We ran r2SCAN+U and HSE06 on Ba2VO4 [P21/c] and found that its highest polar LO phonon frequency is 801 1/cm.